Computed values

compound, symmetry, theory, result
In₄AuTi₅, "P4/mmm, No. 123", DFT-r2SCAN, states at the Fermi level per eV per atom of its element (Ti 3d) 0.96; states at the Fermi level per eV per atom of its element (Au 5d) 0.11; states at the Fermi level per eV per atom of its element (In 5s) 0.010; states at the Fermi level per eV per atom of its element (In 5p) 0.094
AuBa₄Si₂₂, "Ama2, No. 40", DFT-r2SCAN, states at the Fermi level per eV per atom of its element (Ba 5d) 0.73; states at the Fermi level per eV per atom of its element (Au 5d) 0.055; states at the Fermi level per eV per atom of its element (Si 3p) 0.32
Cu₃YbBa₂O₇, "Pmmm, No. 47", DFT-r2SCAN, states at the Fermi level per eV per atom of its element (Ba 5d) 0.014; states at the Fermi level per eV per atom of its element (Yb 5d) 0.009; states at the Fermi level per eV per atom of its element (Yb 4f) 0.13; states at the Fermi level per eV per atom of its element (Cu 3d) 0.31; states at the Fermi level per eV per atom of its element (O 2p) 0.19
Zn₄AgCa, "F4̄3m, No. 216", DFT-r2SCAN, states at the Fermi level per eV per atom of its element (Ca 3d) 0.50; states at the Fermi level per eV per atom of its element (Ag 4d) 0.089; states at the Fermi level per eV per atom of its element (Zn 3d) 0.011
Ca₅Si₃, "I4/mcm, No. 140", DFT-r2SCAN, states at the Fermi level per eV per atom of its element (Ca 3d) 0.16; states at the Fermi level per eV per atom of its element (Si 3p) 0.35
SrZn3Sb3, P63/m, r²SCAN+rVV10, states at the Fermi level per eV per atom of its element (Sr 4d) 0.12; states at the Fermi level per eV per atom of its element (Zn 3d) 0.021; states at the Fermi level per eV per atom of its element (Sb 5s) 0.008; states at the Fermi level per eV per atom of its element (Sb 5p) 0.69
Au₂Ag₂Pd₅, "P1̄, No. 2", DFT-r2SCAN, states at the Fermi level per eV per atom of its element (Pd 4d) 0.98; states at the Fermi level per eV per atom of its element (Ag 4d) 0.080; states at the Fermi level per eV per atom of its element (Au 5d) 0.19
Ta8W2Mo, C2/m, DFT-r2SCAN, states at the Fermi level per eV per atom of its element (Ta 5d) 0.75; states at the Fermi level per eV per atom of its element (W 5d) 0.53; states at the Fermi level per eV per atom of its element (Mo 4d) 0.56
AlNiY₂Si, "Imm2, No. 44", DFT-r2SCAN, states at the Fermi level per eV per atom of its element (Y 4d) 0.78; states at the Fermi level per eV per atom of its element (Ni 3d) 0.40; states at the Fermi level per eV per atom of its element (Al 3p) 0.24; states at the Fermi level per eV per atom of its element (Si 3p) 0.23
Pd₂Ba₂Sb, "C2/c, No. 15", r²SCAN+rVV10, states at the Fermi level per eV per atom of its element (Ba 5d) 0.42; states at the Fermi level per eV per atom of its element (Pd 4d) 0.29; states at the Fermi level per eV per atom of its element (Sb 5s) 0.030; states at the Fermi level per eV per atom of its element (Sb 5p) 0.77
Ir₂Lu₃Ge₃, "Cmcm, No. 63", DFT-r2SCAN, states at the Fermi level per eV per atom of its element (Lu 5d) 0.34; states at the Fermi level per eV per atom of its element (Lu 4f) 0.003; states at the Fermi level per eV per atom of its element (Ir 5d) 0.37; states at the Fermi level per eV per atom of its element (Ge 4s) 0.014; states at the Fermi level per eV per atom of its element (Ge 4p) 0.24
Mn₆SmGe₆, "P6/mmm, No. 191", DFT-r2SCAN, states at the Fermi level per eV per atom of its element (Sm 5d) 0.28; states at the Fermi level per eV per atom of its element (Mn 3d) 0.44; states at the Fermi level per eV per atom of its element (Ge 4s) 0.010; states at the Fermi level per eV per atom of its element (Ge 4p) 0.11
PtSrSi, "P2₁3, No. 198", DFT-r2SCAN, states at the Fermi level per eV per atom of its element (Sr 4d) 0.16; states at the Fermi level per eV per atom of its element (Pt 5d) 0.086; states at the Fermi level per eV per atom of its element (Si 3p) 0.21
AgEuCeSi₃, "Fmmm, No. 69", DFT-r2SCAN, states at the Fermi level per eV per atom of its element (Ce 5d) 0.71; states at the Fermi level per eV per atom of its element (Ce 4f) 0.70; states at the Fermi level per eV per atom of its element (Eu 5d) 0.72; states at the Fermi level per eV per atom of its element (Eu 4f) 0.61; states at the Fermi level per eV per atom of its element (Ag 4d) 0.057; states at the Fermi level per eV per atom of its element (Si 3p) 0.19
In₅NiZr₂, "P4₂/mnm, No. 136", DFT-r2SCAN, states at the Fermi level per eV per atom of its element (Zr 4d) 0.78; states at the Fermi level per eV per atom of its element (Ni 3d) 0.27; states at the Fermi level per eV per atom of its element (In 5s) 0.014; states at the Fermi level per eV per atom of its element (In 5p) 0.17
Zr2FeIr3Si4, P-4m2, DFT-r2SCAN, states at the Fermi level per eV per atom of its element (Zr 4d) 0.79; states at the Fermi level per eV per atom of its element (Fe 3d) 0.81; states at the Fermi level per eV per atom of its element (Ir 5d) 0.28; states at the Fermi level per eV per atom of its element (Si 3p) 0.17
Ni2S, C2/c, DFT-r2SCAN, states at the Fermi level per eV per atom of its element (Ni 3d) 0.66; states at the Fermi level per eV per atom of its element (S 3p) 0.36
MnCoPt3, Cmcm, DFT-r2SCAN, states at the Fermi level per eV per atom of its element (Mn 3d) 0.28; states at the Fermi level per eV per atom of its element (Co 3d) 0.61; states at the Fermi level per eV per atom of its element (Pt 5d) 0.35
La2RuPN, P4/nmm, DFT-r2SCAN, states at the Fermi level per eV per atom of its element (La 5d) 0.85; states at the Fermi level per eV per atom of its element (La 4f) 0.076; states at the Fermi level per eV per atom of its element (Ru 4d) 0.47; states at the Fermi level per eV per atom of its element (P 3p) 0.21; states at the Fermi level per eV per atom of its element (N 2p) 0.13
SiAs₂Te₄, "R3̄m, No. 166", r²SCAN+rVV10, states at the Fermi level per eV per atom of its element (Si 3p) 0.038; states at the Fermi level per eV per atom of its element (As 4s) 0.001; states at the Fermi level per eV per atom of its element (As 4p) 0.037; states at the Fermi level per eV per atom of its element (Te 5s) 0.002; states at the Fermi level per eV per atom of its element (Te 5p) 0.023
PdRh₃Mg₄, "I4/mmm, No. 139", DFT-r2SCAN, states at the Fermi level per eV per atom of its element (Rh 4d) 0.67; states at the Fermi level per eV per atom of its element (Pd 4d) 0.20
HfAlB4, Immm, DFT-r2SCAN, states at the Fermi level per eV per atom of its element (Hf 5d) 0.42; states at the Fermi level per eV per atom of its element (Al 3p) 0.044; states at the Fermi level per eV per atom of its element (B 2p) 0.10
GaIrZr₄, "I422, No. 97", DFT-r2SCAN, states at the Fermi level per eV per atom of its element (Zr 4d) 0.82; states at the Fermi level per eV per atom of its element (Ir 5d) 0.36; states at the Fermi level per eV per atom of its element (Ga 4s) 0.044; states at the Fermi level per eV per atom of its element (Ga 4p) 0.16
Al₅Ag₃La₂, "Ibam, No. 72", DFT-r2SCAN, states at the Fermi level per eV per atom of its element (La 5d) 1.00; states at the Fermi level per eV per atom of its element (La 4f) 0.073; states at the Fermi level per eV per atom of its element (Ag 4d) 0.074; states at the Fermi level per eV per atom of its element (Al 3p) 0.35